DFT results

compound; space group; functional; logarithmic volume derivative of the magnetic moment; hydrostatic bulk modulus [GPa]
tetragonal CaFeSi; P4/nmm, no. 129; r2SCAN meta-GGA; 0.66; 62.1
Fe2AuO; Ima2; r2SCAN meta-GGA; 0.28; 128
orthorhombic LaCo4Al; Cmmm, no. 65; r2SCAN meta-GGA; 0.73; 113
tetragonal YCr2Si2; I4/mmm, no. 139; r2SCAN meta-GGA; 1.07; 100
cubic Sr2FeAlO6; Fm-3m, no. 225; r2SCAN+U; 1.49; 159
cubic Cu2MnIn; Fm-3m, no. 225; r2SCAN meta-GGA; 0.37; 112
Pu2C3-type gadolinium sesquicarbide; -; r2SCAN meta-GGA; 0.09; 117
monoclinic Sc6Zr2N; C2/c, no. 15; r2SCAN meta-GGA; 0.36; 75.2